* CdHg2TeSSe (P21): Stillinger-Weber (force field) cell volume (12 atoms) 344.0 Å³, volume per atom 28.67 Å³
* Zr3As4 (I-43d): PBEsol cell volume (28 atoms) 526.7 Å³
* KSc4SbS4 (P63/mmc): r2SCAN cell volume (Z = 2) 423.8 Å³, volume per atom 21.19 Å³
* Mg2FeH6 (Fm-3m): r2SCAN cell volume (Z = 4) 255.4 Å³
* Ti2FeAl (P4/mmm): r2SCAN cell volume 59.40 Å³, number of atoms in the cell 4
* Zn4Se3Te (P3m1): SevenNet-0+D3(BJ) (machine-learned potential) cell volume 192.5 Å³, number of formula units Z 1
* 15R-ZnS (R3m): PET-MAD-S 1.6 (machine-learned potential) cell volume (hexagonal axes, Z = 15) 587.6 Å³
* ScAuSn (P63/mmc): OFR2 cell volume (Z = 2) 122.1 Å³
* KAsTe2 (P4/mbm): r2SCAN cell volume 268.2 Å³, number of formula units Z 2
* Zr3AuS (Cmcm): r2SCAN cell volume (Z = 4) 403.2 Å³
* Rb2In2(Te4O10)(TeO3)2 (P-1): revPBE+D3 cell volume (26 atoms) 456.3 Å³
* Sc8P4SeS3 (Fmm2): HSE06 cell volume (64 atoms) 1180 Å³